Calculated properties

1. rhombohedral ScInB₂O₆ (space group R3̄), nitrogen-on-oxygen substitution: r2SCAN with HSE06 band edges (remark: further charges may be stable) acceptor level (0/-1) above E_v 2.81 eV, acceptor level (0/-1) below E_c 3.17 eV
2. anhydrite II (CaSO₄), lithium-on-calcium substitution: DD-RSH-CAM (remark: further charges may be stable) acceptor level (0/-1) above E_v 2.56 eV, acceptor level (0/-1) below E_c 8.26 eV
3. monoclinic LaBi₃Te₆ (lanthanum bismuth telluride) (space group P2₁/m), hydrogen interstitial: DD-RSH-CAM transition level (+1/-1) above E_v 0.72 eV, transition level (+1/-1) below E_c 0.35 eV
4. monoclinic ordered Sc₀.₂₅Al₀.₇₅N (space group Cm), silicon-on-aluminum substitution, position 2a, x/a = 0.49, y/b = 0, z/c = 0.49: DD-RSH-CAM (remark: further charges may be stable) donor level (+1/0) above E_v 5.14 eV, donor level (+1/0) below E_c 0.50 eV
5. rhombohedral GaCdSbS (space group R3m), silicon-on-gallium substitution: r2SCAN+rVV10 with HSE06 band edges donor level (+1/0) above E_v 0.90 eV, donor level (+1/0) below E_c 0.01 eV
6. orthorhombic HfSnS₃ (hafnium tin sulfide) (space group Pnma), niobium-on-hafnium substitution: DD-RSH-CAM donor level (+1/0) above E_v 0.79 eV, donor level (+1/0) below E_c 1.03 eV, acceptor level (0/-1) above E_v 1.20 eV, acceptor level (0/-1) below E_c 0.62 eV, double acceptor level (-1/-2) above E_v 1.71 eV, double acceptor level (-1/-2) below E_c 0.11 eV
7. non-crystalline Hf₁₆.₆₇O₆₆.₆₇Si₁₆.₆₇, silicon-on-hafnium antisite defect, mean across sites: DFT-HSE06 (remark: this method failed its lab check; a learned potential made the glass) transition level (0/-2) above E_v 5.22 eV, transition level (0/-2) below E_c 0.72 eV
8. β-PtO₂, platinum monovacancy: r2SCAN with HSE06 band edges (remark: further charges may be stable) double acceptor level (-1/-2) above E_v 1.49 eV, double acceptor level (-1/-2) below E_c 0.55 eV, triple acceptor level (-2/-3) above E_v 1.73 eV, triple acceptor level (-2/-3) below E_c 0.31 eV
9. RhSbS3 (space group Pnma), F on S's site, site 4c at 0.17 0.25 0.49: r2SCAN with HSE06 band edges transition level (+1/-1) above E_v 0.87 eV, transition level (+1/-1) below E_c 0.37 eV, double acceptor level (-1/-2) above E_v 0.98 eV, double acceptor level (-1/-2) below E_c 0.26 eV
10. rhombohedral CsBiF₆ (cesium bismuth fluoride) (space group R3̄), hydrogen interstitial: DFT-HSE06 donor level (+1/0) above E_v 3.58 eV, donor level (+1/0) below E_c 1.82 eV, acceptor level (0/-1) above E_v 4.59 eV, acceptor level (0/-1) below E_c 0.80 eV
11. MgHgZn2S4 (space group I-42m), Li on Mg's site: DFT-HSE06 transition level (+1/-1) above E_v 0.70 eV, transition level (+1/-1) below E_c 1.98 eV
12. 2H-GaS, nitrogen-on-sulfur substitution: r2SCAN+rVV10 with HSE06 band edges acceptor level (0/-1) above E_v 0.62 eV, acceptor level (0/-1) below E_c 1.71 eV
13. monoclinic Sr₂TaN₃ (strontium tantalum nitride) (space group C2/c), tantalum self-interstitial: DD-RSH-CAM (remark: further charges may be stable) acceptor level (0/-1) above E_v 3.11 eV, acceptor level (0/-1) below E_c 0.89 eV
14. Mg2Al2Se5 (space group P-3m1), interstitial Al: r2SCAN+rVV10 with HSE06 band edges (remark: further charges may be stable) transition level (+3/+1) above E_v 1.03 eV, transition level (+3/+1) below E_c 1.10 eV
15. Hf2N2S (space group Immm), N vacancy: DFT-HSE06 triple donor level (+3/+2) above E_v 0.96 eV, triple donor level (+3/+2) below E_c 2.25 eV, double donor level (+2/+1) above E_v 1.26 eV, double donor level (+2/+1) below E_c 1.95 eV, donor level (+1/0) above E_v 2.86 eV, donor level (+1/0) below E_c 0.35 eV
16. orthorhombic Sr₃In₂P₄ (strontium indium phosphide) (space group Pnnm), lanthanum-on-strontium substitution, position 2a, x/a = 0, y/b = 0, z/c = 0: r2SCAN+rVV10 with HSE06 band edges donor level (+1/0) above E_v 1.32 eV, donor level (+1/0) below E_c 0.01 eV